rhombohedral MoTeSe in R3m by r2SCAN+rVV10 and r2SCAN (remark: signs depend on the cell's orientation) -> e15 0.11 C/m², e22 -0.60 C/m², e31 0.05 C/m², e33 0.45 C/m²
Na2PtO2 in Immm, at 300 K by r2SCAN -> cutoff frequency for 50% of the phonon heat transport in 100 nm grains 112 1/cm, cutoff frequency for 90% of the phonon heat transport in 100 nm grains 221 1/cm
triclinic AgPd5Al in P1 by r2SCAN-L (remark: doubtful: it includes the strain energy of another functional's geometry) -> ΔH_mix relative to Ag6Al (R-3) and Pd6Al (R-3) -32.63 meV/atom
monoclinic Mg6SSe5 in C2/m by PBEsol -> direction-averaged hole mass m_h (harmonic mean) 0.368 m₀, Voigt–Reuss–Hill shear modulus 45.69 GPa, E_VRH 111.6 GPa, Poisson's ratio (Hill) 0.221, polycrystalline longitudinal sound velocity 5.638 km/s